Calculated properties

compound; symmetry; system; theory; remark; result
orthorhombic PdCoNb; No. 63; -; r2SCAN; -; "energy above the ground-state hull 26 meV per atom; cohesive energy 5.32 eV per atom; density of states at the Fermi level 0.56 per eV per atom; bare Sommerfeld coefficient 3.93 mJ/(mol K²); mass per unit volume 9.91 g/cm^3"
amorphous Hf62Si38 oxynitride with 41% N; -; -; r2SCAN+rVV10; a learned potential made the glass; "vibrational entropy S_vib at room temperature 2.09 k_B per atom; zero-point energy 82.8 meV per atom"
tetragonal In₂Ni₄Co₂BC; No. 139; constrained to the Ir₂Ni₄In₂BC lattice; PBEsol+DMFT; -; γel 62.07 mJ/(mol K²)
tetragonal GaRu₂As; No. 123; -; r2SCAN; -; "energy above the ground-state hull 98 meV per atom; cohesive energy 4.81 eV per atom; density of states at the Fermi level 0.23 per eV per atom; bare Sommerfeld coefficient 2.20 mJ/(mol K²); mass per unit volume 10.5 g/cm^3"
rhombohedral Tl₂Cs₃Cl₉; No. 167; -; r2SCAN+rVV10; -; "heat capacity Cv at 50 K 181 J/(mol K); heat capacity Cv at 100 K 270 J/(mol K); heat capacity Cv at 200 K 323 J/(mol K); heat capacity Cv at 298 K 337 J/(mol K); heat capacity Cv at 600 K 346 J/(mol K); heat capacity Cv at 1000 K 349 J/(mol K)"
orthorhombic Sn₃Ga₈In₃; No. 71; -; r2SCAN; -; "energy above the ground-state hull 117 meV per atom; cohesive energy 2.72 eV per atom; density of states at the Fermi level 0.41 per eV per atom; bare Sommerfeld coefficient 13.4 mJ/(mol K²); mass per unit volume 6.64 g/cm^3; formation enthalpy with spin-orbit coupling 0.119 eV per atom"
rhombohedral Sn₄Ir₂Ni; No. 166; -; r2SCAN; -; "energy above the ground-state hull 49 meV per atom; cohesive energy 4.79 eV per atom; density of states at the Fermi level 0.41 per eV per atom; bare Sommerfeld coefficient 6.79 mJ/(mol K²); mass per unit volume 11.05 g/cm^3; formation enthalpy with spin-orbit coupling -0.216 eV per atom"
rhombohedral FeKO₃; No. 166; -; PBEsol+DMFT; -; γel 15.805 mJ/(mol K²)